Computed values

We ran r2SCAN meta-GGA on Cu6TiMoSe8 in P-42m and found that its magnitude of the Mo quadrupole coupling constant is 1.55 MHz and its highest ν_NQR(Mo) is 0.464 MHz.

When trigonal Zn₂LaBaGe₂ in #164 is calculated with r2SCAN meta-GGA, the magnitude of the La quadrupole coupling constant is 12.9 MHz, the highest ν_NQR(La) is 2.76 MHz, the electric field gradient (EFG) V_zz at zinc nuclei is 6.11 ×10²¹ V/m², the (V_xx − V_yy)/V_zz at the Zn site is 0.00, the magnitude of the Zn quadrupole coupling constant is 18.0 MHz and the highest ν_NQR(Zn) is 5.40 MHz.

When orthorhombic In₃Cu₂NiZr₂Sc in #38 is calculated with r2SCAN meta-GGA, the magnitude of the Zr quadrupole coupling constant is 12.5 MHz, the highest ν_NQR(Zr) is 3.71 MHz, the electric field gradient (EFG) V_zz at nickel nuclei is 1.84 ×10²¹ V/m², the (V_xx − V_yy)/V_zz at the Ni site is 0.02, the magnitude of the Ni quadrupole coupling constant is 7.19 MHz and the highest ν_NQR(Ni) is 3.60 MHz.

We ran r2SCAN meta-GGA on trigonal KTaP₂O₈ in #147 and found that its magnitude of the Ta quadrupole coupling constant is 131 MHz, its highest ν_NQR(Ta) is 28.0 MHz, its electric field gradient (EFG) V_zz at phosphorus nuclei is -5.80 ×10²¹ V/m² and its (V_xx − V_yy)/V_zz at the P site is 0.00.

We ran r2SCAN meta-GGA on Rb2IF7 in C2/c and found that its magnitude of the I quadrupole coupling constant is 123 MHz and its highest ν_NQR(I) is 34.6 MHz.

We ran r2SCAN+U+rVV10 on orthorhombic VOI₂ in #71 and found that its magnitude of the O quadrupole coupling constant is 0.869 MHz, its highest ν_NQR(O) is 0.260 MHz, its electric field gradient (EFG) V_zz at iodine nuclei is -15.0 ×10²¹ V/m², its (V_xx − V_yy)/V_zz at the I site is 0.57, its magnitude of the I quadrupole coupling constant is 250 MHz and its highest ν_NQR(I) is 71.1 MHz.

We ran r2SCAN meta-GGA on tetragonal ZnGa₂S₄ (zinc thiogallate) in #111 and found that its magnitude of the Ga quadrupole coupling constant is 2.00 MHz, its highest ν_NQR(Ga) is 1.01 MHz, its electric field gradient (EFG) V_zz at sulfur nuclei is -10.5 ×10²¹ V/m², its (V_xx − V_yy)/V_zz at the S site is 0.48, its magnitude of the S quadrupole coupling constant is 17.6 MHz and its highest ν_NQR(S) is 9.15 MHz.

When orthorhombic NbCs₂AtBr₅ in #42 is calculated with r2SCAN+rVV10, the magnitude of the Nb quadrupole coupling constant is 85.0 MHz, the highest ν_NQR(Nb) is 14.2 MHz, the electric field gradient (EFG) V_zz at astatine nuclei is 67.0 ×10²¹ V/m² and the (V_xx − V_yy)/V_zz at the At site is 0.30.

We ran r2SCAN meta-GGA on CsRbTl2F4 in P2/m and found that its magnitude of the Rb quadrupole coupling constant is 8.38 MHz and its highest ν_NQR(Rb) is 4.41 MHz.

We ran r2SCAN meta-GGA on orthorhombic Al₂GaSc₈ in #71 and found that its magnitude of the Al quadrupole coupling constant is 5.86 MHz and its highest ν_NQR(Al) is 1.63 MHz.

We ran r2SCAN meta-GGA on tetragonal Pt₂MgLa₂ in #127 and found that its magnitude of the Mg quadrupole coupling constant is 3.54 MHz and its highest ν_NQR(Mg) is 1.06 MHz.

When CsRbIrF6 in P312 is calculated with r2SCAN meta-GGA, the magnitude of the Rb quadrupole coupling constant is 20.6 MHz, the highest ν_NQR(Rb) is 10.3 MHz, the electric field gradient (EFG) V_zz at fluorine nuclei is 16.6 ×10²¹ V/m² and the (V_xx − V_yy)/V_zz at the F site is 0.22.

We ran r2SCAN meta-GGA on monoclinic MgSc₃N in #12 and found that its magnitude of the N quadrupole coupling constant is 0.339 MHz and its highest ν_NQR(N) is 0.266 MHz.

When LaNi2Si2N in I4/mmm is calculated with r2SCAN meta-GGA, the magnitude of the Ni quadrupole coupling constant is 12.6 MHz, the highest ν_NQR(Ni) is 6.30 MHz, the electric field gradient (EFG) V_zz at silicon nuclei is 0.25 ×10²¹ V/m², the (V_xx − V_yy)/V_zz at the Si site is 0.00, the electric field gradient (EFG) V_zz at nitrogen nuclei is 0.28 ×10²¹ V/m² and the (V_xx − V_yy)/V_zz at the N site is 0.00.

We ran r2SCAN meta-GGA on monoclinic LaLiS₂ in #14 and found that its magnitude of the La quadrupole coupling constant is 20.7 MHz and its highest ν_NQR(La) is 3.99 MHz.

When orthorhombic Hg₂CsS₂Cl in #59 is calculated with r2SCAN+rVV10, the magnitude of the Cl quadrupole coupling constant is 1.91 MHz and the highest ν_NQR(Cl) is 1.03 MHz.